Computed values

We ran HSE06 on Sc on Hf's site next to Y on Hf's site in HfO2 (space group Pca21) (remark: shallow levels aren't counted) and found that its lowest stable net charge is -2 e. When Ag2B2Se3S (space group C2) is calculated with r²SCAN, the band center of the strongest IR absorption is 604 cm⁻¹, the IR intensity of the most intense mode is 761 km/mol, the infrared intensity sum is 2527 km/mol and the highest LO frequency of the IR-active modes is 647 cm⁻¹.